DFT results

According to r2SCAN shifted to the HSE06 gap, monoclinic RaPt2S4 [#11] has a calculated absorption onset relative to the band gap of 0.16 eV, a direct absorption edge (α = 10 μm⁻¹) of 2.84 eV, a direct optical absorption coefficient α at λ = 589 nm of 0.00 per μm and an ideal solar cell efficiency η (thickness L = 0.5 μm, direct absorption) of 14.8 %.
At the OFR2 level, orthorhombic TiAg4Al [#65] shows a calculated band gap of 0.00 eV.
According to r2SCAN+rVV10, the (001) surface of monoclinic Cd2RuCl6 [#12] has a surface energy σ of 0.12 J m⁻².
According to r2SCAN+U, LaMn2O5 [Pbam] has a mean phonon frequency ⟨ω⟩ for La atoms of 144 1/cm, a mean phonon frequency ⟨ω⟩ for Mn atoms of 308 1/cm and a mean phonon frequency ⟨ω⟩ for O atoms of 439 1/cm.